Calculated properties

With PET-OMAD-S (machine-learned potential), we obtain for Mg2STe (P-4m2, tetragonal) a volume of the unit cell of 109.9 Å³, a number of atoms in the cell of 4 and a volume per atom of 27.47 Å³.
With GFN1-xTB (tight binding), we obtain for Ga3AlP4 (P-4m2) a unit cell volume of 177.7 Å³ and a number of atoms in the cell of 8.
With PBE+D3(BJ), we obtain for Al4As3P (P-43m) a volume of the unit cell of 177.7 Å³, a number of formula units Z of 1 and a volume per atom of 22.21 Å³.
With PBE, we obtain for AlAsBiIn (P3m1, trigonal) a volume of the conventional unit cell of 124.5 Å³ and a number of formula units Z of 1.
With SevenNet-0 (machine-learned potential), we obtain for Zr2GaC (zirconium gallium carbide) (R3m, rhombohedral) a volume of the conventional unit cell (hexagonal axes, 12 atoms) of 208.7 Å³.
With PBEsol, we obtain for Mg4ScSe5 (magnesium scandium selenide) (I4/mmm, tetragonal) a cell volume (20 atoms) of 404.3 Å³.
With r2SCAN+rVV10, we obtain for AlKSi9Te2Zr6 (P-4m2, tetragonal) a unit cell volume (19 atoms) of 365.9 Å³.
With OFR2, we obtain for Hg3SnSeTe3 (P4/mmm) a conventional cell volume of 217.8 Å³ and a number of formula units Z of 1.